First-principles data

We ran r2SCAN on tetragonal Y<sub>3</sub>MnPd<sub>12</sub> (space group P4/mmm) and found that its computed bandgap is 0.0 eV.
We ran r2SCAN on trigonal Eu<sub>5</sub>Nb<sub>4</sub>O<sub>15</sub> (space group P-3m1) and found that its minimum Nb–O interatomic distance is 1.87 angstrom and its minimum Eu–O interatomic distance is 2.48 angstrom.
We ran r²SCAN+rVV10 with HSE06 band edges on InGaSb<sub>2</sub>(001) [P-4m2] [zincblende (100)] with a silver(100) [Fm-3m] overlayer (remark: this method failed a lab check: a barrier's change between two metals on one substrate) and found that its electron barrier height is 0.11 eV and its hole barrier height is 0.01 eV.
When holes in triclinic PtSi<sub>3</sub>P<sub>2</sub> (space group P1) is calculated with HSE06 with spin–orbit coupling, the thermopower at 900 K for a doping level of 1e+18 cm⁻³ is 623 μV K⁻¹, the thermopower at 900 K for a doping level of 1e+19 cm⁻³ is 456 μV K⁻¹, the thermopower at 900 K for a doping level of 1e+20 cm⁻³ is 268 μV K⁻¹ and the thermopower at 900 K for a doping level of 1e+21 cm⁻³ is 114 μV K⁻¹.
When rhombohedral ScTi<sub>4</sub>Ni<sub>4</sub>CuSi<sub>5</sub> (space group R3m) (temperature: 300) is calculated with Boltzmann equation in PET-MAD, on a structure that the potential relaxed and DFT didn't, the isotropic average of the lattice thermal conductivity κ<sub>l</sub> at 300 K from MLP-based BTE calculations is 17.71 W/(m·K), the largest eigenvalue of the κ<sub>l</sub> tensor at 300 K (MLIP + BTE) is 20.42 W/(m·K), the smallest principal value of the MLIP-based BTE lattice thermal conductivity tensor at 300 K is 12.29 W/(m·K), the κ<sub>L</sub>,max/κ<sub>L</sub>,min at 300 K (MLIP, BTE) is 1.66, the direction-averaged LTC in the isotopically pure limit at 300 K (MLP-based phonon BTE) is 18.56 W/(m·K) and the mean frequency-normalised phonon linewidth at 300 K from MLIP-based Boltzmann transport is 0.48 %.
We ran r2SCAN on orthorhombic CaAu<sub>4</sub>In (space group Cmcm) and found that its product of resistivity and electron mean free path along the least favourable axis is 21.3 ×10⁻¹⁶ Ω m².
We ran r²SCAN with spin–orbit coupling on holes in monoclinic Cu<sub>2</sub>MgSiTeSe<sub>3</sub> (space group Cm) (remark: The undoped crystal's own electrons and holes change the coefficient by 10 μV/K or more up to 10¹⁸ per cm³ at 900 K, and the second set's often at heavier doping and lower temperature too. Those values hang on the gap, and on giving electrons and holes the same relaxation time. r2SCAN usually makes a gap too narrow. HSE06 gives these bands a gap of 1.70 eV) and found that its (S²σ/τ)_max at T = 300 K subject to abs(S) ≥ 100 μV/K is 15 ×10¹⁰ W/(m K² s).
We ran LDA on hexagonal MnFe (space group P6mm) and found that its magnetization M is 3.0 μ_B/atom.
We ran r²SCAN shifted to the HSE06 gap on monoclinic Li<sub>2</sub>USnSe<sub>4</sub> (space group P2/m) and found that its zero-frequency electronic refractive index is 2.85, its ion-clamped dielectric constant is 8.10, its index of refraction n for 589 nm light is 3.18, its zero-frequency electronic birefringence Δn(0) is 0.333, its optical anisotropy Δn (589 nm) is 0.920 and its photon energy at which the direct absorption coefficient reaches 1 μm⁻¹ is 1.63 eV.
We ran HSE06 on the Ni<sub>Zr</sub> defect in perovskite CaZrS<sub>3</sub> (space group Pnma) (remark: further charges may be stable) and found that its charge-state transition level (2-/-) referenced to the VBM is 0.21 eV and its charge-state transition level (2-/-) under the CBM is 1.81 eV.
When hexagonal LaAu<sub>2</sub>Bi (space group P6<sub>3</sub>/mmc) is calculated with r²SCAN+rVV10, the absolute value of eQV_zz/h at the bismuth nucleus is 546 MHz and the Bi NQR frequency ν<sub>NQR</sub> (highest line) is 91.1 MHz.
We ran r2SCAN on Ho3Cu4Sn4 (space group C2/m) and found that its interband ε<sub>2</sub> averaged over 800–2500 nm is 21.
When monoclinic MoAl<sub>2</sub> (space group P2/m) (in the TiAl<sub>2</sub> lattice) is calculated with HSE03, the computed bandgap is 0.0 eV. In the lab, unstrained MoAl2 (phase not stated) shows a band gap of 0 eV (metallic, no gap).
When monoclinic Ba<sub>3</sub>SrN<sub>2</sub>F<sub>2</sub> (space group Cm) is calculated with r²SCAN shifted to the HSE06 gap, the RI at 589 nm (vibration direction 15° from a) is 2.37, the refractive index at 589 nm for light polarized along b is 2.39 and the n(589 nm) at 24° from c is 2.41.
When hexagonal La<sub>2</sub>O<sub>2</sub>S (T = 300 K) is calculated with r2SCAN, the κ<sub>lat</sub> (a axis) is 12 W/(m·K), the b-direction phonon thermal conductivity k<sub>ph</sub> is 12 W/(m·K) and the κ<sub>lat</sub> (c axis) is 8.6 W/(m·K). As measured, it has a thermal conductivity of 0.05 W/(cm K) (hexagonal, single crystal).
We ran r²SCAN+rVV10 on monoclinic Rb<sub>2</sub>Sb<sub>4</sub>S<sub>7</sub> (space group P2<sub>1</sub>/c) and found that its normalized first moment of the occupied S 3p projected density of states about the VBM is -2.20 eV.
We ran rev-vdW-DF2 on hexagonal Zr<sub>5</sub>Sn<sub>3</sub> (space group P6<sub>3</sub>/mcm) and found that its unit cell dimension a is 8.487 angstrom and its c-axis length is 5.769 angstrom. When it is measured, a = 8.461 Å (Mn5Si3 type).
When the In<sub>0.25</sub>Ga<sub>0.75</sub>As–GaAs<sub>0.9375</sub>Sb<sub>0.0625</sub> heterointerface on a (001) GaAs substrate is calculated with HSE06 with spin–orbit coupling, the conduction band offset of GaAs<sub>0.9375</sub>Sb<sub>0.0625</sub> with respect to In<sub>0.25</sub>Ga<sub>0.75</sub>As is 0.183 eV, the valence band offset of In<sub>0.25</sub>Ga<sub>0.75</sub>As with respect to GaAs<sub>0.9375</sub>Sb<sub>0.0625</sub> is 0.000511 eV, the computed band gap E<sub>g</sub> of In<sub>0.25</sub>Ga<sub>0.75</sub>As is 0.950 eV and the computed band gap E<sub>g</sub> of GaAs<sub>0.9375</sub>Sb<sub>0.0625</sub> is 1.13 eV.
We ran r2SCAN on tetragonal Hf<sub>2</sub>TiGa<sub>2</sub> (space group P4/mbm) and found that its shortest Ga–Ga bond length is 2.48 angstrom, its minimum Hf–Ga interatomic distance is 2.71 angstrom and its minimum Ti–Ga interatomic distance is 2.77 angstrom.
When Y2Pd2O7 (space group Fd-3m) is calculated with r2SCAN, the ε<sub>∞</sub> (r2SCAN) is 7.91.
When orthorhombic Ca<sub>3</sub>Ta<sub>2</sub>O<sub>8</sub> (space group Cmce) (T = 300 K) is calculated with r2SCAN, the frequency at 50% cumulative lattice thermal conductivity is 47 cm-1 and the frequency at 90% cumulative lattice thermal conductivity is 154 cm-1.
When the (10-1) surface of Hf3ZrO8 (space group P1) (ending in 2 O over O and Zr, from the bulk band edges) is calculated with HSE06, the surface ionization energy is 7.0 eV.
We ran r2SCAN on MgSn(BO3)2 (space group R-3) and found that its highest polar longitudinal optical phonon frequency is 1413 cm-1.
We ran r²SCAN+rVV10 on a gold(001) coating on gallium nitride (10−10) and found that its separation between the metal and substrate slabs is 2.20 angstrom.
When Li2HgPdF8 (space group Cmmm) is calculated with r2SCAN, the energy separation between the two highest valence bands is 0.65 eV.
When orthorhombic InAl<sub>5</sub> (space group Pmmm) is calculated with MS-B86bl (remark: doubtful), the density of states N(E) averaged over approximately E<sub>F</sub> ± 0.2 eV is 0.382 states/eV per atom.
We ran G0W0+BSE on tetragonal PbTiO<sub>3</sub> (+2% (110) biaxial strain, out-of-plane dimension fixed) and found that its binding energy E<sub>b</sub> of the lowest-energy direct exciton is 0.361 eV and its refractive index at 589 nm including excitonic effects is 2.385. As measured, unstrained PbTiO3 (tetragonal, P4mm) has a refractive index of 2.75 (at 589 nm).
When monoclinic Cs<sub>2</sub>RbHg<sub>3</sub>F<sub>12</sub> (space group C2) is calculated with r2SCAN, the b-axis hole mass m<sub>h</sub>,b is 3.1 mₑ, the hole effective mass at 28° from the c* axis is 5.0 mₑ and the effective mass of holes at an angle of 8° to [10−1] is 36 mₑ.
When tetragonal SrNi<sub>2</sub>Ga<sub>2</sub> (space group I4/mmm) is calculated with r2SCAN, the density of states N(E) averaged over approximately E<sub>F</sub> ± 0.2 eV is 0.705 states/eV per atom.
When PbIn2S4 (space group Pnma) is calculated with r²SCAN+rVV10, the rigidity modulus is 29 GPa and the Young's modulus (Y) is 77 GPa.
We ran r2SCAN on tetragonal Ti<sub>5</sub>WIr<sub>4</sub> (space group P4/mmm) and found that its DOS at E<sub>F</sub> with SOC is 0.85 per eV per atom and its atomisation energy per atom including spin-orbit effects is 6.38 eV per atom.
We ran r2SCAN on monoclinic Sr<sub>2</sub>CaIn<sub>3</sub>Bi<sub>6</sub> (space group C2/m) (sheared by +4.5% between the [001] and [010] axes) and found that its mean distance to the closest neighbouring atom is 3.375 angstrom, its smallest first-neighbour distance of strontium is 3.498 angstrom and its distance from strontium to the furthest atom in its first coordination sphere is 3.667 angstrom.